DFT-r2SCAN gives Hf₃VB₈ [P6/mmm] a net magnetic moment of 0.00 μB/formula unit. HSE12s gives NiCo₂Pd [P3m1] (remark: another spin order may be lower) a net magnetic moment of 4.70 μB/formula unit. r2SCAN+rVV10 predicts that ThN₂H₂ [P3̄m1] has a net magnetic moment of 0.00 μB/formula unit. DFT-r2SCAN predicts that HfNbCu₂ [C2] has a net magnetic moment of 0.00 μB/formula unit.